First-principles data

| compound | symmetry | system | method | remark | formation energy per atom [eV atom⁻¹] | observed |
|---|---|---|---|---|---|---|
| BSi₂Bi | I4̄2d | - | MS2 | doubtful: it includes the strain energy of another functional's geometry | 0.35 | - |
| LaCoGa₂ intermetallic | Cmcm | - | MS-PBEl | doubtful: it includes the strain energy of another functional's geometry | -0.50 | - |
| Y₃Ru₂Zn intermetallic | P4/mmm | - | PET-OMAD-S (machine-learned potential) | - | -0.34 | - |
| TiPd₂In intermetallic | P4/mmm | - | MACE-MPA-0 (machine-learned potential) | - | -0.56 | - |
| Hf4TaSe8Te2 | P3m1 | - | r²SCAN+rVV10 | - | -1.28 | - |
| Sn₂CGe | P3m1 | - | r²SCAN+SOC | - | 0.64 | - |
| La2PtAs2 | P63/mmc | - | hybrid DFT (HSE06) | doubtful: it includes the strain energy of another functional's geometry | -1.65 | - |
| Ti₅In intermetallic | Cmmm | - | mBEEF | doubtful: it includes the strain energy of another functional's geometry | -0.12 | - |
| Ca3PI3 | I4132 | - | r²SCAN+rVV10 | - | -1.76 | - |
| Pb4Se3Te | P4mm | - | DFT (r2SCAN) | doubtful: it includes the strain energy of another functional's geometry | -0.61 | - |
| silver calcium iodide (Ag₂CaI₄) | C2/m | - | DFT (r2SCAN) | - | -1.08 | - |
| VZn intermetallic | Cmme | - | DFT (r2SCAN) | - | -0.07 | - |
| Nb₅Ge₂.₂₅Ga₀.₇₅ | I4/mcm | configurationally random alloy | DFT (r2SCAN) | - | -0.52 | - |
| CaH4O2Cl2 | C2/m | - | DFT (PBEsol) | - | -1.57 | CaH4O2Cl2 (Pbcn): formation enthalpy -1389 kJ/mol |
| NaGeCl3 | R3c | - | PET-OMat-S (machine-learned potential) | - | -1.39 | - |
| zirconium tin selenide (ZrSnSe₄) | C2/m | - | rev-vdW-DF2 | - | -0.79 | - |
| iron oxide (Fe₁₁O₁₆) | P4̄m2 | - | r²SCAN+U | - | -1.61 | - |
| ytterbium nickel arsenide (YbNi₄As₂) | P4₂/mnm | - | DFT (r2SCAN) | - | -0.60 | - |
| AlP₁₋ₓAsₓ (x = 0.754) | F4̄3m | configurationally random alloy | DFT (r2SCAN) | - | -0.65 | - |
| Hf2AlSi2 | Immm | - | SCAN+rVV10 | doubtful: it includes the strain energy of another functional's geometry | -0.65 | - |
| scandium palladium antimonide (ScPd₂Sb) | P6₃/mmc | - | hybrid DFT (HSE06) | - | -1.00 | - |
| Sr₄Al₅ intermetallic | P6₃/mmc | - | DFT (r2SCAN) | - | -0.28 | - |
| K₄Na₄Mg₇CdH₂₄ | C2/m | - | DFT (r2SCAN) | - | -0.28 | - |
| AlBiO4 | Cmmm | - | OFR2 | - | -1.74 | - |
| MgGe₂P₂Cl₂ | R3̄m | - | r²SCAN+rVV10 | - | -0.95 | - |
| smithsonite (zinc(II) carbonate) | - | - | rev-vdW-DF2 | - | -1.52 | formation enthalpy -1.6848 eV/atom (298.15 K) |
| Ti₄V₂Mo₅ intermetallic | P1̄ | - | DFT (r2SCAN) | - | -0.06 | - |
| realgar (arsenic(II) sulfide) | P2₁/c | - | r²SCAN+rVV10 | - | -0.14 | formation enthalpy -31.3 kJ/mol for AsS (realgar (α), 298 K) |
| SrWO4 | P21/c | - | r²SCAN+rVV10 | - | -2.88 | SrWO4 (tetragonal, I41/a): formation enthalpy -1639.7 kJ/mol (298 K) |
| SOF2 | P21/c | - | r²SCAN+rVV10 | - | -1.65 | - |
| hafnium zirconium molybdenum nitride (HfZrMoN₃) | P6₃mc | - | DFT (PBEsol) | - | -1.29 | - |
| Eu3AlVS7 | P63 | - | DFT (r2SCAN) | - | -1.82 | - |